Calculated properties

r2SCAN+U run on tetragonal TlVCl2F [P4/mmm] finished: EFG Vzz (Cl) = 7.72 ×10²¹ V/m², asymmetry parameter of the electric field gradient at Cl = 0.32, size of the Cl NMR quadrupolar coupling CQ = 15.2 MHz, max. NQR freq. (Cl) = 7.76 MHz, EFG Vzz (F) = 9.16 ×10²¹ V/m², asymmetry parameter of the electric field gradient at F = 0.00
r2SCAN run on tetragonal uranium aluminum silicide U3Al2Si3 [I4cm] finished: Si 3p orbital occupancy per atom = 2.6, silicon 3p band centre (filled states only, Fermi level at zero) = -2.66 eV
r2SCAN+rVV10 run on trigonal thallium copper tin bromide Tl3Cu2SnBr9 [P-3m1] finished: total spin magnetic moment with spin-orbit coupling = 0.00 μB per formula unit
r2SCAN run on C15 Laves phase BaPd2 finished: mean phonon frequency ⟨ω⟩ for Ba atoms = 87 cm-1, mean phonon frequency ⟨ω⟩ for Pd atoms = 108 cm-1
r2SCAN run on monoclinic cadmium zinc sulfide CdZn2S3 [Cc], at T = 300 K finished: median mean free path of heat carriers = 240 nm, v_median of heat-carrying phonons = 2.5 km/s, median lifetime of the phonons responsible for heat conduction = 86 ps
LDA run on trigonal Cu-Au-Pd-In compound CuAu2PdIn [P3m1] finished: mean atomic volume = 17.3 Å³/atom
r2SCAN run on amorphous Fe70B25Ni5 (remark: a learned potential made the glass; this method failed its lab check) finished: phononic thermal conductivity kph at 300 K = 0.92 W/(m K)
r2SCAN+rVV10 run on CsCaYCl6 [P312] finished: CBM effective mass = 5.70 m_0
r2SCAN run on monoclinic La2Mn2C2N [C2/m] finished: average net Bader charge per La atom = 1.56 e, average net Bader charge per Mn atom = 0.90 e, average net Bader charge per C atom = -1.64 e, average net Bader charge per N atom = -1.64 e
r2SCAN run on LiAg3O2 [Ibam] finished: average longitudinal optical (LO) phonon energy = 50 meV
r2SCAN run on AgSc(SeO4)2 [C2/m] finished: shortest Se–O bond length = 1.61 Å, shortest Sc–O bond length = 2.06 Å, shortest Ag–O bond length = 2.36 Å
r2SCAN, against HSE06's band edges run on Zn2SnO4 [P4122], Li on Zn's site finished: acceptor ionization energy ΔEA from the valence band edge = 0.88 eV, ionization energy of the deepest defect level, measured from the nearer band edge = 0.88 eV
r2SCAN run on cubic tantalum aluminum carbide Ta3Al2C [P4132] finished: Ta 5d orbital occupancy per atom = 4.0, tantalum 5d band centre (filled states only, Fermi level at zero) = -3.01 eV, Al 3p orbital occupancy per atom = 2.3, aluminum 3p band centre (filled states only, Fermi level at zero) = -3.87 eV, C 2p orbital occupancy per atom = 3.3, carbon 2p band centre (filled states only, Fermi level at zero) = -4.46 eV
r2SCAN run on monoclinic CuZn2SeO6 [C2/c] finished: C46 = 7.1 GPa
r2SCAN with HSE06 band edges run on paralstonite barium calcium carbonate, calcium-on-barium antisite defect (remark: further charges may be stable) finished: ZPL (e⁻ capture at q = +1) = 4.99 eV, relaxation energy for electron capture in charge state +1 = 1.25 eV, average vibrational quantum for electron capture by a centre of charge +1 = 79 meV, classical NMP barrier (e⁻ capture, initial charge state +1) = 2.79 eV, Eem (radiative e⁻ capture, initial charge +1) = 3.74 eV, photoluminescence linewidth at 300 K for recombination of a conduction-band electron with the defect in charge state +1 = 0.78 eV
r2SCAN run on trigonal BiScSbO6 [P-31c] finished: average net Bader charge per Bi atom = 2.29 e, average net Bader charge per Sc atom = 2.12 e, average net Bader charge per Sb atom = 3.05 e, average net Bader charge per O atom = -1.24 e